| Formula | Symmetry | System | Functional | Remark | Result | experiment |
|---|---|---|---|---|---|---|
| IrB | P-6m2 | - | r2SCAN meta-GGA | - | energy above the convex hull 46 meV per atom; cohesive energy of the solid 6.87 eV/atom; density of states at the Fermi level 0.41 per eV per atom; bare Sommerfeld coefficient 1.92 mJ/(mol K²); D_calc 15.67 g/cm^3; formation enthalpy with spin-orbit coupling -0.195 eV/atom | - |
| Ga₂Ni₂ScSr | P3̄m1, No. 164 | - | PBEsol+DMFT | - | Sommerfeld coefficient γ 12.846 mJ/(mol K²) | - |
| Ta2Ru5SnB2 | P4/mbm | - | r2SCAN meta-GGA | - | energy above the convex hull 0.0 meV per atom; cohesive energy of the solid 6.80 eV/atom; density of states at the Fermi level 0.29 per eV per atom; bare Sommerfeld coefficient 6.8 mJ/(mol K²); D_calc 12.57 g/cm^3; formation enthalpy with spin-orbit coupling -0.491 eV/atom | - |
| Tl3Cu2NiBr9 | P-3m1 | - | r2SCAN+U+rVV10 | - | energy above the convex hull 62 meV per atom; density of states at the Fermi level 0.28 per eV per atom; bare Sommerfeld coefficient 9.8 mJ/(mol K²); D_calc 6.44 g/cm^3; formation enthalpy with spin-orbit coupling -0.598 eV/atom | - |
| CuNb2S5O | P1 | +3% uniaxial strain along [010] | PBEsol+DMFT | - | Sommerfeld coefficient γ 6.741 mJ/(mol K²) | - |
| Ge13Si4 | Fd-3m | temperature: 300 | self-consistent phonons (a learned potential corrected by r2SCAN, on DFT's structure as the potential relaxed it when warm) | - | lattice vibrational entropy at T = 300 K (SCPH, ML force field corrected to r2SCAN) 483 J/(mol K); onset temperature of phonon stability (SCPH, ML potential corrected to r²SCAN) 0.0 K; σ^A (300 K, SCPH, r2SCAN-corrected MLIP, no zero-point motion) 0.15 | - |
| Ru₅MoSc₂B₂ | P4/mbm, No. 127 | - | r2SCAN meta-GGA | - | energy above the convex hull 0.0 meV per atom; cohesive energy of the solid 6.30 eV/atom; density of states at the Fermi level 0.57 per eV per atom; bare Sommerfeld coefficient 13.5 mJ/(mol K²); D_calc 8.88 g/cm^3 | - |
| amorphous Zn44Ge30W20In6 oxide | - | - | r2SCAN+rVV10 | a learned potential made the glass | phonon entropy S_ph (T = 300 K) 2.60 k_B per atom; zero-point vibrational energy 70.0 meV per atom | - |
| ZnAgCa₂ | P4/mmm, No. 123 | - | r2SCAN meta-GGA | - | energy above the convex hull 41 meV per atom; cohesive energy of the solid 2.37 eV/atom; density of states at the Fermi level 0.71 per eV per atom; bare Sommerfeld coefficient 6.68 mJ/(mol K²); D_calc 4.26 g/cm^3 | - |
| Ir₃YB | Pm3̄m, No. 221 | - | r2SCAN meta-GGA | - | energy above the convex hull 39 meV per atom; cohesive energy of the solid 7.03 eV/atom; density of states at the Fermi level 0.47 per eV per atom; bare Sommerfeld coefficient 5.50 mJ/(mol K²); D_calc 15.17 g/cm^3; formation enthalpy with spin-orbit coupling -0.656 eV/atom | - |
| D022 Al₃Hf | - | - | r2SCAN meta-GGA | - | energy above the convex hull 14 meV per atom; cohesive energy of the solid 4.71 eV/atom; density of states at the Fermi level 0.29 per eV per atom; bare Sommerfeld coefficient 2.72 mJ/(mol K²); D_calc 6.33 g/cm^3; formation enthalpy with spin-orbit coupling -0.426 eV/atom | - |
| AsS₂ | P1̄, No. 2 | - | r2SCAN+rVV10 | - | heat capacity C_v at 50 K 21.0 J/(mol K); heat capacity C_v at 100 K 41.4 J/(mol K); heat capacity C_v at 200 K 60.6 J/(mol K); heat capacity C_v at 298 K 67.5 J/(mol K); heat capacity C_v at 600 K 72.9 J/(mol K); heat capacity C_v at 1000 K 74.1 J/(mol K) | - |
| Sn₂GaMg₉ | P4/mmm, No. 123 | - | r2SCAN meta-GGA | - | energy above the convex hull 49 meV per atom; cohesive energy of the solid 2.19 eV/atom; density of states at the Fermi level 0.32 per eV per atom; bare Sommerfeld coefficient 8.9 mJ/(mol K²); D_calc 3.38 g/cm^3; formation enthalpy with spin-orbit coupling -0.122 eV/atom | - |
| Ir₃TaY₂ | P6₃/mmc, No. 194 | - | r2SCAN meta-GGA | - | energy above the convex hull 0.0 meV per atom; cohesive energy of the solid 7.17 eV/atom; density of states at the Fermi level 0.63 per eV per atom; bare Sommerfeld coefficient 8.88 mJ/(mol K²); D_calc 13.83 g/cm^3; formation enthalpy with spin-orbit coupling -0.913 eV/atom | - |
| amorphous Zn₀.₆₆W₀.₁₈Mg₀.₀₉Ga₀.₀₇O₁.₃₉₅ | - | - | r2SCAN+rVV10 | a learned potential made the glass | phonon entropy S_ph (T = 300 K) 2.71 k_B per atom; zero-point vibrational energy 64.7 meV per atom | - |
| Cu₄Zr₃Si₂ | P6̄2m, No. 189 | - | r2SCAN meta-GGA | - | energy above the convex hull 0.0 meV per atom; cohesive energy of the solid 5.23 eV/atom; density of states at the Fermi level 0.37 per eV per atom; bare Sommerfeld coefficient 7.92 mJ/(mol K²); D_calc 7.00 g/cm^3 | - |
| Ni₆Hf₂B | Fm3̄m, No. 225 | - | PBEsol+DMFT | - | Sommerfeld coefficient γ 14.850 mJ/(mol K²) | - |
| Y3Fe2In | P4/mmm | - | PBEsol+DMFT | - | Sommerfeld coefficient γ 62.16 mJ/(mol K²) | - |
| Pt₃IrY₂Si₄ | P4̄m2, No. 115 | - | r2SCAN meta-GGA | - | energy above the convex hull 10 meV per atom; cohesive energy of the solid 6.28 eV/atom; density of states at the Fermi level 0.37 per eV per atom; bare Sommerfeld coefficient 8.8 mJ/(mol K²); D_calc 10.52 g/cm^3; formation enthalpy with spin-orbit coupling -1.164 eV/atom | - |
| BaSi(PO4)2 | C2/m | - | r2SCAN meta-GGA | - | entropy of lattice vibrations at 50 K 13 J/(mol K); entropy of lattice vibrations at 100 K 44 J/(mol K); entropy of lattice vibrations at 200 K 114 J/(mol K); entropy of lattice vibrations at 298 K 179 J/(mol K); entropy of lattice vibrations at 600 K 334 J/(mol K); entropy of lattice vibrations at 1000 K 472 J/(mol K) | - |
| Pt7Pd | Fm-3m | - | PBEsol+DMFT | - | Sommerfeld coefficient γ 33.136 mJ/(mol K²) | - |
| SrAgGaGe2 | I-4m2 | - | r2SCAN meta-GGA | - | energy above the convex hull 46 meV per atom; cohesive energy of the solid 3.40 eV/atom; density of states at the Fermi level 0.18 per eV per atom; bare Sommerfeld coefficient 2.15 mJ/(mol K²); D_calc 6.30 g/cm^3 | - |
| MgS | F-43m | - | DFT (PBEsol) | - | α_V/3 (300 K) 4.439 10⁻⁶/K; Grüneisen parameter at 300 K 0.482; C_p at 300 K 43.90 J/(mol K); S_298.15 51.76 J/(mol K) | MgS (Fm-3m): heat capacity = 10.887 cal/(mol K) (298 K), standard entropy = 50.33 J/(mol K) (298.15 K); MgS (cubic, Fm-3m): linear thermal expansion coefficient = 14.6 10⁻⁶/K |
| HgAg₄Ge₂S₇ | Cc, No. 9 | - | r2SCAN+rVV10, harmonic, at constant volume | - | isochoric heat capacity at 298 K from r2SCAN harmonic lattice dynamics 321 J/(mol K) | - |